crystal & space group & system & functional & remark & result \\
\hline
C12H19O4P & P21 & - & r2SCAN+rVV10 & - & electron effective mass for density of states calculations 4.9 mₑ; effective conduction band density of states (300 K) 2.8e+20 cm⁻³; spacing of the two lowest CBs 0.06 eV; effective mass of a hole (m*$_h$) 35 mₑ; hole density-of-states effective mass 14 mₑ; effective density of states for holes at T = 300 K 1.4e+21 cm⁻³ \\
Lu$_2$CaO$_4$ & Pnma & $\mathrm{V_{O}}$, site 4c at 0.49 0.25 0.29 & r2SCAN with HSE06 band edges & further charges may be stable & emission bandwidth at 300 K for hole capture by a center of charge +1 0.63 eV \\
Lu$_8$AsPS$_4$ & Amm2 & on the lattice of Sc8AsPS4 & r²SCAN & - & average distance from each atom to its closest neighbor 2.528 Å; avg. 1NN shell distance (Lu site) 2.636 Å \\
Bi$_2$Pt$_2$ZrMg & I-42d & at 300 K & r²SCAN & metallic, and in good metals electrons carry most of the heat; the lattice part leaves out scattering by electrons, so may be too high & κ$_{ph}$ 4.8 W/(m·K); k$_L$ (no isotope scattering) 4.9 W/(m·K); κ$_{ph}$ with boundary scattering for 100 nm grains 2.8 W/(m·K); thermal diffusivity of the lattice 2.8 mm²/s; volumetric specific heat at constant volume 1.75 MJ/(m³ K); C$_v$-weighted anharmonic phonon linewidth as % of frequency 0.84 \\
(100) rock-salt tin monoarsenide surface & - & - & r²SCAN & - & WF 4.28 eV \\
chalcopyrite copper thiogallate & - & n-type carriers & r2SCAN + SOC & - & thermoelectric power (TEP) at 900 K with doping of 1e+18 per cubic centimetre -425 μV K⁻¹; thermoelectric power (TEP) at 900 K with doping of 1e+19 per cubic centimetre -235 μV K⁻¹; thermoelectric power (TEP) at 900 K with doping of 1e+20 per cubic centimetre -92 μV K⁻¹ \\
Os$_2$NaK$_3$O$_9$ & P6$_3$/mmc & - & r²SCAN & - & density ρ 4.99 g/cm3 \\
ULa$_3$Cs$_3$S$_8$ & R-3m & - & r2SCAN+rVV10 & - & principal EFG component V$_{zz}$ at the Cs site -12.9 ×10²¹ V/m²; (V$_{xx}$ − V$_{yy}$)/V$_{zz}$ at the Cs site 0.31; magnitude of C$_Q$(Cs) 1.07 MHz; highest Cs NQR frequency 0.228 MHz; principal EFG component V$_{zz}$ at the La site 8.70 ×10²¹ V/m²; (V$_{xx}$ − V$_{yy}$)/V$_{zz}$ at the La site 0.16 \\
ZnSrPF & P4/nmm & - & strained cells' levels (r2SCAN, without spin-orbit coupling) & - & hole deformation potential 3.3 eV \\
Aurivillius-phase NbBi$_2$O$_5$F & Pca2$_1$ & - & r²SCAN & - & electron occupation of the 6s subshell per bismuth atom 1.8; occupied Bi 6s band center relative to the valence band maximum -8.41 eV; electron occupation of the 6p subshell per bismuth atom 1.3; occupied Bi 6p band center relative to the valence band maximum -3.80 eV; electron occupation of the 4d subshell per niobium atom 2.5; occupied Nb 4d band center relative to the valence band maximum -3.81 eV \\
Mn$_3$Nb$_3$N & I4$_1$md & - & r²SCAN & - & C$_{11}$ 325 GPa; C$_{12}$ 79.2 GPa; C$_{13}$ 67.0 GPa; C$_{33}$ 326 GPa; C$_{44}$ 110 GPa; C$_{66}$ 128 GPa \\
Pr3Co3Ga & Cmcm & no spin & r²SCAN & - & volume 20.3 A^3/atom \\
InLaBa$_3$S$_6$ & R-3c & - & r2SCAN+rVV10 & - & energy above the hull (EAH) 0.0 meV atom⁻¹; energy of cohesion 5.07 eV atom⁻¹; density ρ 4.73 g/cm3 \\
fcc elemental tin & - & - & GGA-PBEsol & doubtful & near-Fermi-level density of states (DOS, window half-width ≈ 0.4 eV) 0.463 states/eV per atom \\
Ca$_3$Ba$_5$ & P4/mmm & - & r²SCAN & - & E$_{form}$ 0.01 eV atom⁻¹ \\
Ag2AsSe2S & Cmc21 & - & r2SCAN+rVV10 & - & volume 24.3 A^3/atom \\
KLuGeS4 & P21 & - & r2SCAN + SOC & - & SOC-induced valence-band spin splitting 3 meV; spin-splitting parameter α of the valence band 0.05 eV Å; spin-splitting energy ΔE (CB) 0.00 meV \\
Sc$_2$GeO$_5$ & C2/c & n-type carriers & r2SCAN + SOC & - & thermoelectric power (TEP) at 600 K with doping of 1e+18 per cubic centimetre -709 μV K⁻¹; thermoelectric power (TEP) at 600 K with doping of 1e+19 per cubic centimetre -512 μV K⁻¹; thermoelectric power (TEP) at 600 K with doping of 1e+20 per cubic centimetre -319 μV K⁻¹; thermoelectric power (TEP) at 600 K with doping of 1e+21 per cubic centimetre -150 μV K⁻¹ \\
SrHg2F8 & I422 & - & r²SCAN & - & largest atomic magnetic moment 0.34 μB; magnetisation μ$_{0M}$ 0.00 T; energy advantage of parallel spin alignment over the best alternative arrangement -1 meV per magnetic atom \\
CdK$_6$O$_4$ & P6$_3$mc & at 300 K & r²SCAN & - & κ$_{ph}$ 1.6 W/(m·K); k$_L$ (no isotope scattering) 1.6 W/(m·K); κ$_{ph}$ with boundary scattering for 100 nm grains 1.3 W/(m·K); thermal diffusivity of the lattice 0.80 mm²/s; volumetric specific heat at constant volume 1.96 MJ/(m³ K); C$_v$-weighted anharmonic phonon linewidth as % of frequency 5.9 \\
crystalline Ti$_3$Rh on an a-HfO$_2$ substrate, with 4.5 O/nm² at the interface & - & - & r²SCAN & a learned potential made the glass; this method failed its lab check & EWF 3.669 eV \\
Ce$_2$CsS$_6$ & Amm2 & - & r2SCAN+rVV10 & - & smallest sulfur–sulfur separation d$_{min}$ 2.08 Å; nearest-neighbour Ce–S distance 2.80 Å; nearest-neighbour Cs–S distance 3.55 Å \\
tricalcium tungstate & R-3 & $\mathrm{F_{O}}$, site 18f at 0.03 0.19 0.4 & r2SCAN with HSE06 band edges & further charges may be stable & N$_{unpaired}$ (q = +1) 0.00; N$_{unpaired}$ (q = 0) 1 \\
Fm-3m Ag(111) on R-3m YOF(0001) & - & - & r2SCAN+rVV10 & this method failed a lab check: work of separation & W$_{sep}$ 0.45 J m-2 \\